Computed values

r2SCAN predicts that Ca2TiSiO6 (space group Fm-3m) (remark: has imaginary modes) has a minimum phonon frequency (negative if imaginary) of -154 cm⁻¹ and a phonon cutoff frequency of 911 cm⁻¹.
r2SCAN gives InF$_3$ (indium trifluoride) (space group Cmcm, #63) a band gap E$_g$ neglecting spin-orbit coupling (r2SCAN) of 5.24 eV. Measurements on InF3 (R-3c) find a band gap of 8.2 eV.
r2SCAN predicts that Mn$_5$Co$_6$As (space group Immm, #71) has a 11 component of the elastic stiffness tensor in Voigt notation of 372 GPa, a 12 component of the elastic stiffness tensor in Voigt notation of 151 GPa, a 13 component of the elastic stiffness tensor in Voigt notation of 92.1 GPa, a 22 component of the elastic stiffness tensor in Voigt notation of 315 GPa, a 23 component of the elastic stiffness tensor in Voigt notation of 148 GPa and a 33 component of the elastic stiffness tensor in Voigt notation of 372 GPa.
r2SCAN+SOC predicts that Nb2WCo9 (space group P4/mmm) has a magnetic polarization J (spin only) of 0.37 T.
HSE06 predicts that interstitial Na in cubic Sc2O3 (space group Ia-3) (remark: further charges may be stable) has a (+1/0) level relative to the valence band maximum of 5.11 eV and a donor ionization energy (+1/0) of 0.61 eV.
HSE06 gives Sr$_6$N$_3$I$_2$Cl (space group P$\bar{3}$m1, #164) a calculated electronic band gap of 2.9 eV.
r2SCAN+SOC predicts that AuAsOSe (space group P2$_1$, #4) has a VB spin splitting of 0.00 meV, a spin-splitting parameter α of the valence band of 0.10 eV Å and a CB spin splitting of 32 meV.
r2SCAN+rVV10 shifted to the HSE06 gap gives C8H8CuN4NaO2Se4 (space group P21/c) a long-wavelength refractive index of 2.20, a high-frequency relative permittivity of 4.83, a refractive index at 589 nm of 2.28, an optical birefringence (λ → ∞) of 0.682, a birefringence at a wavelength of 589 nm of 0.913 and a photon energy at which the direct absorption coefficient reaches 1 μm⁻¹ of 1.48 eV.
r2SCAN gives a (01$\bar{1}$2)-oriented surface of Sr$_3$Lu$_4$O$_9$ (space group R32, #155) (remark: perhaps lowered by a distortion) a specific surface energy of 1.1 J/m2.
SCAN predicts that Ga$_3$P$_2$As (space group I$\bar{4}$m2, #119) (biaxially strained by -1% in the (001) plane) has an energy relative to the unstrained structure of 1.813 meV/atom and an average in-plane stress (σ$_{xx}$ + σ$_{yy}$)/2 (tensile > 0) of -1.502 GPa.
r2SCAN predicts that SrAuScSe$_3$ (space group Cmcm, #63) has a mean atoms-in-molecules (AIM) basin volume for Sr of 19.2 Å³, a mean atoms-in-molecules (AIM) basin volume for Au of 22.8 Å³, a mean atoms-in-molecules (AIM) basin volume for Sc of 11.2 Å³ and a mean atoms-in-molecules (AIM) basin volume for Se of 30.3 Å³.
r2SCAN gives Zr$_5$NiRu$_4$ (space group P4/mmm, #123) an E$_f$ of -0.6 eV/atom.
r2SCAN+rVV10 predicts that Cs3PmTm2Te6 (space group C2/m) (remark: 4f levels left out) has a formation energy relative to the convex hull of 3 meV/atom, a mass per unit volume of 5.89 g cm⁻³ and a heat of formation with spin-orbit effects included of -1.633 eV/atom.
HISS gives ZrNbTiN$_3$ (space group P6$_3$22, #182) a density of states N(E) averaged over approximately E$_F$ ± 0.4 eV of 0.405 states/eV per atom.
r2SCAN predicts that Ba$_6$NiPt (space group P$\bar{3}$1c, #163) has a principal component of the electric field gradient at the barium site of -7.33 ×10²¹ V/m², an abs(C$_Q$) for Ba of 41.8 MHz, a highest nuclear quadrupole resonance frequency of barium of 21.1 MHz and an EFG asymmetry parameter η at the Ni site of 0.00.
r2SCAN predicts that LiSc$_2$Ir (space group Fm$\bar{3}$m, #225) has a per-atom electron population of the occupied Sc(3d) states of 1.9, a mean energy of the filled scandium 3d states measured from the Fermi level of -1.89 eV, a per-atom electron population of the occupied Ir(5d) states of 8.2 and a mean energy of the filled iridium 5d states measured from the Fermi level of -2.81 eV.
r2SCAN predicts that Al$_2$Si$_2$O$_7$ (space group C2/c, #15) (remark: without LO-TO splitting) has a highest phonon wavenumber at q = 0 (without LO–TO splitting) of 1130 cm⁻¹.
r2SCAN predicts that c-BN(110) contacted by HfW$_2$ has an interface energy E$_{int}$ of 3.36 J/m2.
r2SCAN gives Sc$_2$PdAl$_6$ (space group P$\bar{3}$m1, #164) a bandwidth of hyperbolic dispersion of 0.00 eV and an average imaginary part of the interband relative permittivity (800–2500 nm) of 42.
HSE06 gives the Be$_{Ga}$–V$_{Ga}$ complex in GaAs (gallium monoarsenide) (remark: Be_Ga–v_Ga(0) can rearrange into a lower defect; the host may rearrange around Be_Ga–v_Ga(0); Be_Ga–v_Ga can rearrange into a lower defect; v_Ga can rearrange into a lower defect) an E$_b$ (isolated defects minus complex) for Fermi energy at the valence band edge of 0.27 eV and an E$_b$ (isolated defects minus complex) for neutral defects of 0.27 eV.
HSE06 predicts that In3Al3P2As4 (space group P3m1) (+0.75% biaxial strain in the (0001) plane) has a cell parameter a of 4.140 angstrom, a length of lattice vector c of 20.16 angstrom, a mass per unit volume of 4.369 g cm⁻³, a mean nearest-neighbour distance of 2.487 angstrom, a d$_{min}$(In–first shell) of 2.562 angstrom and a maximum distance from In to its first-shell neighbors of 2.640 angstrom.
r2SCAN gives Sr$_2$IrN$_2$ (space group I4/mmm, #139) a B$_0$ of 77 GPa.
r2SCAN gives BaAg6Se4 (space group P-6m2) a wavelength of the reflectance dip of 750 nm and a reflectance at the dip of 28 %.
r2SCAN+rVV10 gives monoclinic TaSb$_2$(001) on top of paraelectric BaAl$_2$O$_4$(0001) (remark: this method failed a lab check: work of separation) a work of separation of 1.59 J/m2.